First-principles data

Formula	Symmetry	Functional	Remark	Result
ScPdCu4	F-43m	AM05	-	volume of the conventional unit cell 317.3 Å³; number of formula units Z 4; volume per atom 13.22 Å³
monoclinic Na₂CdSiO₄	Pc	r2SCAN	-	conventional cell volume (16 atoms) 220.2 Å³
trigonal Mg₃Pd₄In₂	P3̄m1	r2SCAN	-	unit cell volume 152.8 Å³; number of formula units Z 1; volume per atom 16.98 Å³
rosiaite-type NiSb2O6	P-31m	r2SCAN	-	conventional cell volume (9 atoms) 102.4 Å³
monoclinic LuCo	P2₁/m	HSE06	doubtful: it relaxed to a cell whose proportions differ from the given one's by over 8%	unit cell volume 74.57 Å³; number of atoms in the cell 4
HfNiAl	P-62m	PBEsol	-	unit cell volume 136.8 Å³; number of atoms in the cell 9
K2Tl2SeS3	Fmm2	r2SCAN	-	volume of the conventional unit cell 872.3 Å³; number of formula units Z 4; volume per atom 27.26 Å³
rhombohedral LiLuTeS	R3m	r2SCAN	-	volume of the conventional unit cell (hexagonal axes, 12 atoms) 280.9 Å³
orthorhombic Hf₂ZnAl	Pmmm	LDA	-	unit cell volume 69.09 Å³; number of atoms in the cell 4; volume per atom 17.27 Å³
SrMn2C2	I4/mmm	HSE06	-	volume of the conventional unit cell (10 atoms) 135.7 Å³; volume per atom 13.57 Å³
orthorhombic ScGeSbTe₄	Pnma	r2SCAN	-	unit-cell volume (Z = 4) 898.0 Å³; volume per atom 32.07 Å³
InVO4	I41/a	r2SCAN	-	unit cell volume (Z = 4) 264.0 Å³; volume per atom 11.00 Å³